First-principles data

| formula | symmetry | system | method | remark | result |
|---|---|---|---|---|---|
| W₂InNaO₈ | #13 | n-type carriers | r²SCAN + SOC | The electrons are so heavy that they may hop rather than move in bands, which the calculation assumes | (S²σ/τ)_max at room temperature 13 ×10¹⁰ W/(m K² s); (S²σ/τ)_max at T = 600 K 16 ×10¹⁰ W/(m K² s); (S²σ/τ)_max at T = 900 K 15 ×10¹⁰ W/(m K² s) |
| monoclinic GaTe | #12 | n-type carriers | HSE06 + SOC | - | (S²σ/τ)_max at T = 600 K subject to abs(S) ≥ 100 μV/K 34 ×10¹⁰ W/(m K² s) |
| barytocalcite BaCaC₂O₆ | - | n-type carriers | HSE06 + SOC | - | (S²σ/τ)_max at room temperature 12 ×10¹⁰ W/(m K² s); (S²σ/τ)_max at T = 600 K 23 ×10¹⁰ W/(m K² s); (S²σ/τ)_max at T = 900 K 29 ×10¹⁰ W/(m K² s) |
| C₁₁H₉CuIN₃O | #2 | holes | HSE06 + SOC | The holes are so heavy that they may hop rather than move in bands, which the calculation assumes | (S²σ/τ)_max at T = 900 K 0.46 ×10¹⁰ W/(m K² s) |
| Y₂GeNbN₅ | #36 | holes | HSE06 + SOC | - | (S²σ/τ)_max at room temperature subject to abs(S) ≥ 100 μV/K 4.2 ×10¹⁰ W/(m K² s) |
| V₂Bi₄O₁₁ | #2 | holes | r²SCAN + SOC | - | (S²σ/τ)_max at room temperature 10 ×10¹⁰ W/(m K² s); (S²σ/τ)_max at T = 600 K 14 ×10¹⁰ W/(m K² s); (S²σ/τ)_max at T = 900 K 15 ×10¹⁰ W/(m K² s) |
| Ta₂Ba₂O₇ | #63 | holes | HSE06 + SOC | - | (S²σ/τ)_max at room temperature 13 ×10¹⁰ W/(m K² s); (S²σ/τ)_max at T = 600 K 28 ×10¹⁰ W/(m K² s); (S²σ/τ)_max at T = 900 K 36 ×10¹⁰ W/(m K² s) |
| LaZnSn | P63/mmc | holes | HSE06 + SOC | - | (S²σ/τ)_max at T = 600 K 0.17 ×10¹⁰ W/(m K² s) |
| HfS₂ | #11 | holes | HSE06 + SOC | - | (S²σ/τ)_max at room temperature subject to abs(S) ≥ 100 μV/K 8.5 ×10¹⁰ W/(m K² s) |
| B1 CaPo | - | holes | r²SCAN + SOC | The undoped crystal's own electrons and holes change the coefficient by 10 μV/K or more up to 10¹⁸ per cm³ at 900 K, and the second set's often at heavier doping and lower temperature too. Those values hang on the gap, and on giving electrons and holes the same relaxation time. r2SCAN usually makes a gap too narrow. HSE06 gives these bands a gap of 1.21 eV | (S²σ/τ)_max at room temperature 4.0 ×10¹⁰ W/(m K² s); (S²σ/τ)_max at T = 600 K 11 ×10¹⁰ W/(m K² s); (S²σ/τ)_max at T = 900 K 19 ×10¹⁰ W/(m K² s) |
| w-BN | P63mc | electrons | HSE06 + SOC | - | (S²σ/τ)_max at room temperature 5.5 ×10¹⁰ W/(m K² s); (S²σ/τ)_max at T = 600 K 16 ×10¹⁰ W/(m K² s); (S²σ/τ)_max at T = 900 K 28 ×10¹⁰ W/(m K² s) |
| Nb₆SrO₁₆ | #38 | n-type carriers | HSE06 + SOC | - | (S²σ/τ)_max at room temperature 13 ×10¹⁰ W/(m K² s); (S²σ/τ)_max at T = 600 K 24 ×10¹⁰ W/(m K² s); (S²σ/τ)_max at T = 900 K 36 ×10¹⁰ W/(m K² s) |